First-principles data

r2SCAN+rVV10 predicts that Li₂CeBr₆ (P3̄1m) has a mass density of 4.23 g/cm^3, an energy relative to competing phases of 23 meV per atom and a cohesive energy of 3.56 eV/atom. PBE predicts that CsK3Se (P63/mmc) has a mass density of 1.54 g/cm^3, a cohesive energy of 1.73 eV/atom and a total density of states (TDOS) at EF of 0.44 per eV per atom. PBE predicts that ZrMnH₃ (Cmcm) has a mass density of 6.06 g/cm^3, an energy relative to competing phases of 48 meV per atom, a cohesive energy of 3.69 eV/atom and a total density of states (TDOS) at EF of 0.26 per eV per atom. optB86b-vdW gives LiBiPoI₂ (P6₃mc) a mass density of 6.17 g/cm^3 and an energy relative to competing phases of 28 meV per atom. r2SCAN predicts that Sr₂Pt₄As₃ (I4̄m2) has a mass density of 10.53 g/cm^3, an energy relative to competing phases of 24 meV per atom, a cohesive energy of 4.79 eV/atom and a total density of states (TDOS) at EF of 0.51 per eV per atom. r2SCAN predicts that NiPd₂Zn (I4/mmm) has a mass density of 10.41 g/cm^3, an energy relative to competing phases of 77 meV per atom, a cohesive energy of 3.86 eV/atom and a total density of states (TDOS) at EF of 0.94 per eV per atom. Experiment gives Zr (hcp, P63/mmc) a density of 6506 kg/m³. PBEsol predicts that fcc zirconium has a mass density of 6.816 g/cm^3, a mean nearest-neighbor separation of 3.156 Å, an a of 4.463 Å and a mean bond length between the Zr site and its 12 nearest neighbours of 3.156 Å. r2SCAN predicts that CaNi2RhB2 (P6/mmm) has a mass density of 6.74 g/cm^3, a cohesive energy of 5.34 eV/atom and a total density of states (TDOS) at EF of 0.29 per eV per atom. rev-vdW-DF2 predicts that BaGeBr₆ (R3̄) has a mass density of 4.84 g/cm^3 and an energy relative to competing phases of 128 meV per atom. In the lab, Ag2HgSnS4 (orthorhombic) shows a density of 5.774 g/cm³ (calculated from lattice parameters, X-ray). PBE gives wurtzite-stannite Ag₂HgSnS₄ a mass density of 5.42 g/cm^3, an energy relative to competing phases of -14 meV per atom, a cohesive energy of 2.81 eV/atom and a total density of states (TDOS) at EF of 0.004 per eV per atom. r2SCAN+rVV10 gives SbTeBr (Pnma) a mass density of 5.56 g/cm^3, an energy relative to competing phases of 10 meV per atom and a cohesive energy of 2.64 eV/atom. r2SCAN predicts that thortveitite-type cadmium pyrovanadate has a mass density of 4.71 g/cm^3, an energy relative to competing phases of -41 meV per atom and a cohesive energy of 5.02 eV/atom. r2SCAN predicts that Tl2Ca2O5 (Cmcm) (no spin) has a mass density of 7.50 g/cm^3 and a cohesive energy of 4.37 eV/atom. r2SCAN gives Ti₆SiSb (Pm3̄) a mass density of 5.38 g/cm^3, an energy relative to competing phases of 62 meV per atom, a cohesive energy of 4.84 eV/atom and a total density of states (TDOS) at EF of 1.13 per eV per atom. r2SCAN gives K₄CO₄ (C2/c) a mass density of 2.76 g/cm^3, an energy relative to competing phases of 142 meV per atom and a cohesive energy of 4.01 eV/atom. Measurements on BiPO4 (P3221) find a density of 5.534 g/cm³ (ximengite, X-ray). r2SCAN+rVV10 gives BiPO4 (P3221) a mass density of 5.60 g/cm^3, an energy relative to competing phases of 35 meV per atom and a cohesive energy of 5.03 eV/atom. r2SCAN gives CaYAl2Si2 (P-6m2) a mass density of 3.13 g/cm^3, an energy relative to competing phases of 24 meV per atom, a cohesive energy of 4.32 eV/atom and a total density of states (TDOS) at EF of 0.34 per eV per atom. r2SCAN+U predicts that Sr₂CeZrO₆ (P2₁/c) has a mass density of 5.60 g/cm^3 and an energy relative to competing phases of 24 meV per atom. r2SCAN predicts that Cs₃Ni₂O₅ (Cmmm) has a mass density of 3.96 g/cm^3, an energy relative to competing phases of 142 meV per atom, a cohesive energy of 3.70 eV/atom and a total density of states (TDOS) at EF of 0.20 per eV per atom. r2SCAN+rVV10 gives Cs₃Ag₃As₂ (R3̄m) a mass density of 5.63 g/cm^3, an energy relative to competing phases of -41 meV per atom and a cohesive energy of 2.69 eV/atom. r2SCAN+rVV10 predicts that TbBiTe₃ (Fddd) has a mass density of 6.90 g/cm^3 and an energy relative to competing phases of 43 meV per atom. r2SCAN gives Ba₅Pb₃ (I4/mcm) a mass density of 5.99 g/cm^3, an energy relative to competing phases of 20 meV per atom, a cohesive energy of 3.07 eV/atom and a total density of states (TDOS) at EF of 0.21 per eV per atom. PBE predicts that K2Au2TeSe (Pmmn) has a mass density of 6.12 g/cm^3, an energy relative to competing phases of 37 meV per atom, a cohesive energy of 2.83 eV/atom and a total density of states (TDOS) at EF of 0.04 per eV per atom. r2SCAN predicts that Na₃NiH₅ (I4mm) has a mass density of 2.26 g/cm^3 and a cohesive energy of 2.40 eV/atom.